First-principles data

At the HISS level, Ca2CuFeO3S [P4/nmm] shows a net magnetic moment of 0.62 μB/atom.
At the r²SCAN+rVV10 level, C8H8CdN6S2 [P2_1/c] shows an electrons per atom (filled shells, Cd 4d) of 10, a band centre from the valence band top (filled shells, Cd 4d) of -6.74 eV, an electrons per atom (filled shells, C 2p) of 2.6, a band centre from the valence band top (filled shells, C 2p) of -4.67 eV, an electrons per atom (filled shells, N 2p) of 3.7 and a band centre from the valence band top (filled shells, N 2p) of -4.42 eV.
According to r2SCAN, AlCoLa [P2_1/c] has an absorption of a small sphere in water (400 to 700 nm) of 13 μm²/μm³ and an absorption of a small sphere in water (700 to 1350 nm) of 5.7 μm²/μm³.
According to r²SCAN with HSE06 band edges, Mg on the Be site (Mg_Be) in BeMgO2 [Pna2_1] (in the growth that favours it most) has a formation energy with Fermi level at valence band top (charge 0) of 0.76 eV.
According to r2SCAN, PtPd6Ba2P [C2/m] has an electrons per atom (filled shells, Ba 5p) of 6.0, a band centre from the Fermi level (filled shells, Ba 5p) of -13.19 eV, an electrons per atom (filled shells, Pd 4d) of 9.4, a band centre from the Fermi level (filled shells, Pd 4d) of -2.64 eV, an electrons per atom (filled shells, Pt 5d) of 9.2 and a band centre from the Fermi level (filled shells, Pt 5d) of -2.31 eV.
At the r²SCAN with HSE06's shift level, Ge28Sb5Te24Se43 glass (remark: a learned potential made the glass; this method failed a lab check: Tauc gap, between like materials) shows a calculated Tauc gap of 1.047 eV.
At the r2SCAN level, GaCu4La2Ge3 [P-4m2] shows a nearest neighbours (Cu–Ge) of 2.44 Å, a nearest neighbours (Cu–Ga) of 2.49 Å and a nearest neighbours (La–Ge) of 3.21 Å.
According to DD-RSH-CAM+SOC, ThCa2S4 [Cmmm] has a calculated band gap of 3.99 eV.
At the r²SCAN+U level, FeCuAgO4 [C2/m] shows a largest spin moment within a sphere of 3.39 μB and a best other order less best altermagnet of -7.4 meV per magnetic atom.
According to r²SCAN with HSE06 band edges, Er substituting for Zr (Er_Zr) in Zr3SiO8 [I-42m] (site 2a at 0 0 0) has an emission width at 300 K (electron capture at charge 0) of 0.63 eV.
At the r2SCAN level, a (111)-oriented ZnN2O6 surface [Pa-3] shows a surface ionization energy of 8.13 eV.
At the HSE06 with spin-orbit coupling where it matters, averaged at 300 K, over all directions level, In5KS8 [Cm] shows a mean hole mass in HSE06 of 1.04 mₑ.
At the HSE06+SOC level, HgAg2GeTe2Se2 [C2] shows a undoped Seebeck coefficient (third, 300 K) of -662 μV/K, a undoped Seebeck coefficient (third, 600 K) of -350 μV/K and a undoped Seebeck coefficient (third, 900 K) of -253 μV/K.
At the r²SCAN+rVV10 level, In2SiS3 [P-1] shows a net magnetic moment of 0.00 μB/atom.
At the r2SCAN level, VUCsO6 [P2_1/c] shows an elastic constant (C11) of 37.1 GPa, an elastic constant (C12) of 26.2 GPa, an elastic constant (C13) of 22.2 GPa, an elastic constant (C22) of 105 GPa, an elastic constant (C23) of 45.1 GPa and an elastic constant (C33) of 101 GPa.
At the r²SCAN+U level, MnZn2Rb3F9 [P-3m1] shows an energy above hull of 0.0 meV/atom and a density of 4.75 g/cm³.
According to r²SCAN+D3(BJ), Mo3TiSSe7 [Pm] has a formation energy of -0.85 eV/atom.
At the r²SCAN+U level, MnMgLa2O6 [R-3] shows a rms displacement along one axis at 0 K (La) of 0.034 Å, a rms displacement along one axis at 0 K (Mg) of 0.046 Å, a rms displacement along one axis at 0 K (Mn) of 0.033 Å and a rms displacement along one axis at 0 K (O) of 0.058 Å.
At the PET-MAD-S 1.6 (machine-learned potential) level, ordered Si1.5Ge0.5C [I-4m2] (-3% biaxial strain in the (100) plane) shows an energy relative to the unstrained cell of 24.14 meV/atom and a mean in-plane stress, positive in tension of -10.12 GPa.
According to evGW0@r²SCAN, ordered SrZn1.5Cd0.5O3 [C2] has a calculated smallest direct gap of 2.618 eV.
At the r²SCAN+U level, InNiF6 [P-1] shows a hole mass (at 6° from [1−11]) of 1.2 m_e, a hole mass (at 8° from [1−1−1]) of 3.9 m_e and a hole mass (at 16° from [11−1]) of 5.9 m_e.
At the r²SCAN with HSE06 band edges level, C substituting for O (C_O) in R-Nb2O5 [C2/m] (site 2a at 0 0 0) shows a transition level above valence band (+4/+3) of 2.72 eV, a transition level below conduction band (+4/+3) of 1.00 eV, a transition level above valence band (0/-2) of 3.48 eV and a transition level below conduction band (0/-2) of 0.24 eV.
According to r2SCAN, ordered Hf0.5Ti0.5WSi2 [Pmmm] has a formation energy of -0.14 eV/atom.
At the r2SCAN level, PtRuTa2 [I4/mmm] shows a wavelength (dip in reflectance) of 740 nm and a reflectance (dip in reflectance) of 47 %.
According to r²SCAN+rVV10, NaH2AsO4·H2O [P2_1/m] has a mean phonon frequency (Na) of 184 cm-1, a mean phonon frequency (H) of 1645 cm-1, a mean phonon frequency (As) of 310 cm-1 and a mean phonon frequency (O) of 437 cm-1.
According to r²SCAN+rVV10, InBr2F [C2/m] has a calculated least direct gap of 3.39 eV.
According to HSE06, SnBSe3 [P1] has an electronic permittivity of 8.64, a refractive index of 2.94, a birefringence of 0.811, a reflectance below the gap of 0.242 and an electronic polarisability of 21.1 Å³ per formula unit.
At the LAK level, Cs2CrClBr5 [I4mm] shows a density of states within about 0.2 eV of the Fermi level of 0.814 states/eV per atom, a spin polarisation near the Fermi level of 69.26 % and a largest spin moment on one atom of 2.900 μB.
At the HSE06 level, the O 1s photoelectron line of β-TaLi3O4 [C2/c] shows a binding energy from the valence band top of 526.40 eV.
At the r2SCAN level, Ca5Al2Sn5 [C2/m] shows a permittivity at 633 nm (ε1) of 4.5 and a permittivity at 633 nm (ε2) of 22.
At the r2SCAN level, Li6Zn3B4O12 [P-1] shows an electron density of states mass of 0.58 m_e, an effective density of conduction states at 300 K of 1.1e+19 per cm³, a distance to the next conduction band of 1.15 eV, a hole mass of 4.3 m_e, a hole density of states mass of 7.2 m_e and an effective density of valence states at 300 K of 4.9e+20 per cm³.
According to r²SCAN+rVV10 with HSE06 band edges, interstitial Na in NaSmSe2 [R-3m] (in the growth that favours it most) has a formation energy with Fermi level at valence band top (charge +1) of -1.24 eV and a formation energy with Fermi level at valence band top (charge 0) of 1.26 eV.